First-principles data

| Compound | Symmetry | Functional | Result |
|---|---|---|---|
| Br1 Cl1 Cs2 F2 | I4mm, tetragonal | HSE06 hybrid DFT | unit cell volume (Z = 2) 375.8 Å³; volume per atom 31.32 Å³ |
| ordered AuAl₀.₅Ga₀.₅S₂ | I222, orthorhombic | rev-vdW-DF2 | volume of the unit cell 346.2 Å³; number of atoms in the cell 16 |